Calculated properties

- La4Mg3Ga (P4/mmm): r2SCAN average QTAIM atomic volume of La 30.5 Å³, average QTAIM atomic volume of Mg 29.5 Å³, average QTAIM atomic volume of Ga 32.0 Å³
- monoclinic Co2Ni6Ir (No. 12): r2SCAN with spin–orbit coupling net spin magnetization 1.07 T
- tetragonal Pd5CuAg2 (No. 139): r2SCAN (remark: elastically unstable) stiffness matrix element C11 146 GPa, stiffness matrix element C12 163 GPa, stiffness matrix element C13 146 GPa, stiffness matrix element C33 181 GPa, stiffness matrix element C44 77.5 GPa, stiffness matrix element C66 107 GPa
- Ba4BiPO (I4mm): HSE06 with spin–orbit coupling Seebeck tensor component Saa at 600 K without doping -21 μV/K, Seebeck tensor component Saa at 900 K without doping -32 μV/K, intrinsic Seebeck coefficient along the c axis at 600 K -308 μV/K, intrinsic Seebeck coefficient along the c axis at 900 K -248 μV/K
- orthorhombic Tb6CoTe2(010) surface (No. 26), outermost layer Tb, subsurface Te: r2SCAN+rVV10 (remark: 4f moments left out) local magnetic moment of the topmost Co atoms 0.17 μB
- TlCuTe2 (P-4m2), temperature: 300, mass of: Tl, mass: 114.8: Boltzmann equation in PET-MAD, on a structure that the potential relaxed and DFT didn't, with Tl's mass set to 114.8 proportion of lattice thermal conductivity due to intermode tunnelling at room temperature (Boltzmann transport, ML interatomic potential, modified mass for one element) 0.60 %, 4ph share of the total scattering rate of heat-carrying phonons at room temperature (phonon BTE with an ML potential, mass substitution on one element) 20.3 %, phonon MFP at 50% κL accumulation at room temperature from the MLIP-based BTE with the atomic mass of one element modified 75.1 nm, phonon BTE thermal conductivity in the a direction at room temperature from an ML potential with a modified mass for one atomic species 7.57 W/m·K, κph,b (300 K, BTE with an ML potential, modified mass for one atomic species) 7.57 W/m·K, lattice thermal conductivity along the c axis at room temperature (BTE, machine-learning potential) with the atomic mass of one element changed 5.69 W/m·K
- ZnIrNbO6 (P42nm): r2SCAN magnitude of CQ(Nb) 52.9 MHz, highest Nb NQR frequency 8.50 MHz
- orthorhombic ordered Mg0.5Hg0.5Se (No. 31): r2SCAN and r2SCAN+rVV10 (remark: signs depend on the cell's orientation) ionic contribution to the Pockels coefficient r33 -5.58 pm/V, ionic contribution to the Pockels coefficient r13 2.58 pm/V, ionic contribution to the Pockels coefficient r51 2.14 pm/V, ionic contribution to the Pockels coefficient r23 1.00 pm/V, ionic contribution to the Pockels coefficient r42 0.64 pm/V
- Cs3KCd2F9 (P-3m1): HSE06 computed spin-resolved band gap (one channel) 6.88 eV
- orthorhombic Fe5IrB2(111) surface (No. 38): r2SCAN E_surf 2.5 J m-2
- tetragonal Na2MgSnSe4(100) surface (No. 82), 10.3 Å film: PBEsol E_surf 0.3 J m-2
- rhombohedral ordered In0.5Ga0.5S (No. 160), +1% uniaxial strain along [0001]: HSE06+D3(BJ) min. optical phonon freq. at Γ (imag. as negative) 23.66 cm⁻¹
- Hf2CoMg (F-43m): BEEF-vdW (remark: without LO-TO splitting) highest-frequency Γ mode without LO–TO splitting 276 cm⁻¹
- Pmmn Cu3Al (021)/P6_3mc MoN (10-11) interface: r2SCAN+rVV10 work of separation 2.99 J m-2, minimum atom–atom distance between film and substrate 1.94 Å, contact potential difference Φ(Cu3Al) − Φ(MoN) 0.94 eV
- NbRuRhAl (P4mm), (110) surface, 8.5 Å film: PBEsol E_surf 2.3 J m-2
- Ho2Zn(SO4)2(TeO3)2 (P-1): r2SCAN Ho phonon band center 130 cm⁻¹, Zn phonon band center 178 cm⁻¹, Te phonon band center 189 cm⁻¹, S phonon band center 688 cm⁻¹, O phonon band center 479 cm⁻¹
- AgSeCl5 (C2/c): r2SCAN+rVV10 E above hull 66 meV atom⁻¹, cohesive energy Ec 2.28 eV per atom, density 3.27 g/cm3
- rhombohedral Mg2ScWO6 (No. 146): r2SCAN N(E) within ~0.4 eV of EF 0.554 states/eV per atom
- MoPt12Ga3 (P4/mmm): r2SCAN magnetic moment at the Mo site 0.65 μB
- rhombohedral ordered Ga0.25Al0.75P0.5Sb0.5 (No. 160), +1.2% shear strain between [11-20] and [1-100]: PBEsol min. optical phonon freq. at Γ (imag. as negative) 40.51 cm⁻¹
- monoclinic NaBaInTe3 (No. 11): r2SCAN+rVV10 electric field gradient Vzz at Na 0.31 ×10²¹ V/m², EFG asymmetry (Na) 0.37, magnitude of CQ(Na) 0.782 MHz, highest Na NQR frequency 0.400 MHz, electric field gradient Vzz at Ba 4.81 ×10²¹ V/m², EFG asymmetry (Ba) 0.32
- zinc-blende InAs (F-43m), interstitial Cr: r2SCAN+rVV10 with HSE06 band edges (remark: further charges may be stable) E(2+/+) - E_VBM 0.09 eV, E_CBM - E(2+/+) 0.33 eV
- orthorhombic SrCaCuSe3 (No. 63): r2SCAN+rVV10 4d-projected local density of states at the Fermi level per eV per strontium atom 0.11, 3d-projected local density of states at the Fermi level per eV per calcium atom 0.14, 3d-projected local density of states at the Fermi level per eV per copper atom 0.97, 4p-projected local density of states at the Fermi level per eV per selenium atom 0.88
- PdSn3 (Cmce), +1% biaxial strain in the (001) plane: LDA N(E) within ~0.4 eV of EF 0.389 states/eV per atom